{"compound": "GaSnIrS2", "space_group": "No. 8", "method": "r2SCAN", "electronic permittivity": 11.5, "ionic permittivity": 4.69, "refractive index": 3.39, "birefringence": 0.256, "reflectance below the gap": 0.296, "electronic polarisability [Å³ per formula unit]": 18.5}
{"compound": "ScMn2Ge2", "space_group": "No. 139", "method": "r2SCAN", "computed band gap [eV]": 0.00}
{"compound": "CaMgZn2O4", "space_group": "No. 121", "method": "r2SCAN", "r2SCAN gap without the coupling [eV]": 2.46}
{"compound": "NH4CH2O2N", "space_group": "Ibam", "method": "r2SCAN+rVV10", "remark": "elastically unstable", "elastic constant (C11) [GPa]": 57.7, "elastic constant (C12) [GPa]": 21.3, "elastic constant (C13) [GPa]": 18.2, "elastic constant (C22) [GPa]": 66.3, "elastic constant (C23) [GPa]": 15.0, "elastic constant (C33) [GPa]": 28.8}
{"compound": "KNaBeGeCl6", "space_group": "No. 146", "system": "+2% (0001) biaxial strain", "method": "HSE06+BSE", "binding energy of the lowest direct exciton [eV]": 1.745, "energy of the lowest bright exciton [eV]": 3.588, "refractive index at 589 nm with excitons": 1.822}
{"compound": "TlScSiS4", "space_group": "No. 11", "method": "r2SCAN", "electron density of states mass [m_e]": 3.1, "effective density of conduction states at 300 K [per cm³]": 1.3e+20, "distance to the next conduction band [eV]": 0.12, "hole mass [m_e]": 1.4, "hole density of states mass [m_e]": 3.9, "effective density of valence states at 300 K [per cm³]": 1.9e+20}
{"compound": "BaSr2Ag3", "space_group": "No. 123", "method": "r2SCAN", "states at the Fermi level [per eV per atom]": 0.79}
{"compound": "Ba3AuIn3Ge2", "space_group": "No. 189", "method": "r2SCAN", "electrons per atom (filled shells, In 5p)": 2.2, "band centre from the Fermi level (filled shells, In 5p) [eV]": -2.46, "electrons per atom (filled shells, Ge 4s)": 1.6, "band centre from the Fermi level (filled shells, Ge 4s) [eV]": -7.65, "electrons per atom (filled shells, Ge 4p)": 3.5, "band centre from the Fermi level (filled shells, Ge 4p) [eV]": -1.42}
{"compound": "MgAl3", "space_group": "No. 166", "system": "spin-orbit: if heavy", "method": "r2SCAN with the coupling to phonons", "Sommerfeld coefficient γ in r2SCAN, with any correction for spin-orbit coupling [mJ/(mol K²)]": 5.05}
{"compound": "ordered Cd0.6Hg0.4S0.2Te0.8", "space_group": "No. 160", "method": "PET-OMat-S (machine-learned potential)", "bulk modulus [GPa]": 36}
{"compound": "Hf0.733Zn0.267Rh", "space_group": "No. 221", "system": "random-alloy phase", "method": "r2SCAN", "remark": "The cell didn't keep the structure that is given, since it was strained by 7%, so its values are those of a distorted form", "mixing energy [meV/atom]": -105.2, "interaction parameter [eV per shared site]": -1.075, "density [g/cm³]": 12.87, "volume above Vegard's law [%]": 1.4}
{"compound": "MgMoN2(10-14) [P6_3/mmc] on top of MgO(100) [Fm-3m], lattice match 2", "method": "r2SCAN+rVV10", "work of separation [J/m²]": 1.48, "shortest distance across [Å]": 2.12, "interface dipole [eV]": 1.04}
{"compound": "Ni3RhZn4", "space_group": "No. 47", "method": "r2SCAN", "unscreened plasma energy of free electrons [eV]": 4.95, "least unscreened plasma energy over polarisations [eV]": 4.65, "lowest plasmon [eV]": 13.36, "plasmonic quality −ε1/ε2 at 633 nm": 0.39, "sunlight absorbed by an opaque piece [%]": 39, "daylight through a 10 nm film [%]": 28}
{"compound": "alpha-Rb2C2O4", "method": "r2SCAN", "electrons per atom (filled shells, Rb 4p)": 6.0, "band centre from the valence band top (filled shells, Rb 4p) [eV]": -9.37, "electrons per atom (filled shells, C 2p)": 1.9, "band centre from the valence band top (filled shells, C 2p) [eV]": -6.50, "electrons per atom (filled shells, O 2p)": 4.8, "band centre from the valence band top (filled shells, O 2p) [eV]": -3.16}
{"compound": "alpha-Mg2C3", "system": "-1% (001) biaxial strain", "method": "HSE06+BSE", "binding energy of the lowest direct exciton [eV]": 0.699, "energy of the lowest bright exciton [eV]": 3.050, "refractive index at 589 nm with excitons": 2.603}
{"compound": "AuGaSe2", "space_group": "No. 9", "system": "300 K", "method": "r2SCAN+rVV10", "median free path (heat carriers) [nm]": 30, "median speed (heat carriers) [km/s]": 1.4, "median lifetime (heat carriers) [ps]": 22}
{"compound": "InAlS3", "space_group": "Cmc21", "system": "electrons", "method": "HSE06 + spin-orbit coupling", "Seebeck coefficient at 300 K (doping 1e+18 per cm³) [μV/K]": -477, "Seebeck coefficient at 300 K (doping 1e+19 per cm³) [μV/K]": -282, "Seebeck coefficient at 300 K (doping 1e+20 per cm³) [μV/K]": -117, "Seebeck coefficient at 300 K (doping 1e+21 per cm³) [μV/K]": -37}
{"compound": "LaRh4In", "space_group": "No. 216", "method": "r2SCAN", "colour CIELAB (L*)": 85, "colour CIELAB (a*)": -4, "colour CIELAB (b*)": 5, "colour CIELAB (C*)": 6}
{"compound": "Mg2HgTe3", "space_group": "No. 9", "method": "r2SCAN+rVV10 and r2SCAN", "remark": "signs depend on the cell's orientation", "piezoelectric stress coefficient (e31) [C/m²]": 0.08, "piezoelectric stress coefficient (e32) [C/m²]": 0.07, "piezoelectric stress coefficient (e33) [C/m²]": -0.13, "piezoelectric stress coefficient (e35) [C/m²]": 0.01}
{"compound": "TiFeCuSn", "space_group": "No. 216", "method": "r2SCAN", "nearest neighbours (Fe–Sn) [Å]": 2.68, "nearest neighbours (Ti–Cu) [Å]": 2.68, "nearest neighbours (Ti–Fe) [Å]": 2.68}
{"compound": "ordered Mg0.25Hg0.25Zn0.5S", "space_group": "No. 121", "method": "an optimally tuned hybrid (PBE-based, with a spin-orbit correction)", "computed excess of the least direct gap over the band gap, by the optimally tuned hybrid [eV]": 0.00}
{"compound": "NiRhTe4", "space_group": "No. 14", "system": "double counting: fixed, bands: r2scan, kelvin: 600", "method": "r2SCAN+DMFT at 600 K with a fixed double counting, paramagnetic", "paramagnet's gap by DMFT [eV]": 0.0, "paramagnet's largest lasting local moment along one axis by DMFT [μB]": 0.34, "largest instantaneous local moment along one axis by DMFT [μB]": 1.16}
{"compound": "K4TlF5", "space_group": "No. 87", "method": "r2SCAN", "nearest neighbours (K–F) [Å]": 2.63, "nearest neighbours (Tl–F) [Å]": 2.69}
{"compound": "PtSnO", "space_group": "No. 2", "method": "r2SCAN+rVV10", "energy of formation [eV/atom]": -1.13}
{"compound": "CaWO4", "space_group": "No. 13", "method": "HSE06+BSE", "binding energy of the lowest direct exciton [eV]": 1.402, "energy of the lowest bright exciton [eV]": 4.143, "refractive index at 589 nm with excitons": 2.139, "experiment": "CaWO4 (scheelite, I41/a): refractive index = 1.918 (at 589 nm)"}
{"compound": "HfPt5Al", "space_group": "No. 123", "method": "r2SCAN", "states at Fermi level with spin-orbit coupling [per eV per atom]": 0.33, "cohesive energy with spin-orbit coupling [eV/atom]": 6.04}
{"compound": "PdZnF6", "space_group": "No. 148", "system": "(11-20) face, 12.5-Å-thick slab", "method": "HSE06", "surface energy [J/m2]": 0.67}
{"compound": "cubic Lu2O3", "system": "point defect V_{O}", "method": "r2SCAN with HSE06 band edges", "transition level above valence band (+2/+1) [eV]": 2.79, "transition level below conduction band (+2/+1) [eV]": 2.56, "transition level above valence band (+1/0) [eV]": 3.86, "transition level below conduction band (+1/0) [eV]": 1.49, "transition level above valence band (0/-1) [eV]": 5.29, "transition level below conduction band (0/-1) [eV]": 0.07}
{"compound": "Ba2LaTaO6", "space_group": "No. 148", "system": "ε_[1-100] = +2.4%, uniaxial", "method": "HSE06", "remark": "doubtful: the cells may differ in a second way, such as a distortion that only some of them made, so their differences needn't come from the stated change", "shortest distance from Ba to its first shell of neighbours [Å]": 2.753, "longest distance from Ba to its first shell of neighbours [Å]": 2.773}
{"compound": "V6O7F5", "space_group": "Pm", "method": "r2SCAN+U", "mean Bader basin volume (V) [Å³]": 7.9, "mean Bader basin volume (O) [Å³]": 12.6, "mean Bader basin volume (F) [Å³]": 11.6}
{"compound": "CsPaN2", "space_group": "R-3m", "method": "r2SCAN", "volume [Å³/atom]": 20.1}
{"compound": "ordered Cs0.75Na0.25Pb", "space_group": "No. 63", "method": "r2SCAN", "field gradient Vzz (Na) [×10²¹ V/m²]": -1.50, "field gradient's asymmetry (Na)": 0.06, "quadrupole coupling size (Na) [MHz]": 3.77, "highest NQR line (Na) [MHz]": 1.89}